DFT results

cubic silver(I) iodide in No. 225 by PET-OMat-S (machine-learned potential) → cell volume V 232.2 Å³, number of formula units Z 4
B1 potassium hydride by r²SCAN → unit cell volume 181.1 Å³, number of atoms in the cell 8, volume per atom 22.64 Å³
ReNF3 in I-4 by r²SCAN+rVV10 → volume of the unit cell 564.8 Å³, number of atoms in the cell 40, volume per atom 14.12 Å³
orthorhombic Ca-Pd-In compound CaPdIn in No. 62 by r²SCAN → unit cell volume 271.6 Å³, number of formula units Z 4
monoclinic thallium cerium silver sulfide Tl2CeAg2S4 in No. 12 by HSE06 → unit cell volume 446.4 Å³, number of formula units Z 2
monoclinic InHfSbS5 in No. 11 by r²SCAN+rVV10 → volume of the unit cell (64 atoms) 1508 Å³
monoclinic barium iron fluoride Ba7Fe7F34 in No. 12 by r²SCAN+U → cell volume V (96 atoms) 1462 Å³
orthorhombic hafnium zirconium manganese germanide HfZrMn3Ge4 in No. 42 by MACE-MPA-0 (machine-learned potential) → conventional cell volume (Z = 4) 562.9 Å³
tetragonal Ba2Sr2SiGe in No. 115 by PET-MAD-S 1.6 (machine-learned potential) → unit cell volume 238.4 Å³, number of formula units Z 1
L12 LaSn3 in Pm-3m by HSE06 → volume of the conventional unit cell 109.9 Å³, number of formula units Z 1
tetragonal calcium cobalt gold germanide CaCoAuGe2 in No. 119 by HSE06 (remark: doubtful) → volume of the conventional unit cell 190.6 Å³, number of formula units Z 2
RuPt in P4/nmm by HSE12 → unit cell volume 56.31 Å³, number of atoms in the cell 4, volume per atom 14.08 Å³
monoclinic yttrium oxide Y5O7 in No. 12 by MACE-MPA-0 (machine-learned potential) → unit cell volume (Z = 2) 340.4 Å³, volume per atom 14.18 Å³
cubic Ir-Zn-Cu-Ga compound IrZnCuGa in No. 216 by HSEsol+SOC → unit cell volume 211.5 Å³, number of formula units Z 4
tetragonal ruthenium oxide in No. 136 by r²SCAN → unit cell volume (Z = 2) 62.88 Å³
tetragonal tungsten molybdenum oxide WMoO6 in No. 123 by PET-OMat-S (machine-learned potential) → conventional cell volume (8 atoms) 113.0 Å³
orthorhombic Ga3AlSbAs3 in No. 38 by PBEsol → volume of the conventional unit cell 388.0 Å³, number of atoms in the cell 16
Sc5SeS4 in Immm by PET-OMAD-S (machine-learned potential) → cell volume 350.9 Å³, number of formula units Z 2
monoclinic CaLaMnCrO6 in No. 7 by r²SCAN+U → cell volume V (20 atoms) 221.6 Å³, volume per atom 11.08 Å³
cubic cadmium palladium sulfide CdPd3S4 in No. 223 by r²SCAN → unit cell volume (16 atoms) 291.8 Å³
CdFeF4 in I41/amd by r²SCAN+U → volume of the unit cell (24 atoms) 350.6 Å³, volume per atom 14.61 Å³
monoclinic Bi2(TeO4)(TeO3)2 in No. 15 by HSE06 → volume of the conventional unit cell 1027 Å³, number of atoms in the cell 60
rhombohedral Ca5MgMn2As2F10 in No. 166 by r²SCAN+U → unit cell volume (hexagonal axes) 932.4 Å³, number of formula units Z 3
trigonal Sc3YIn2Ga3As9 in No. 157 by MACE-MPA-0 (machine-learned potential) → volume of the conventional unit cell (18 atoms) 384.6 Å³, volume per atom 21.37 Å³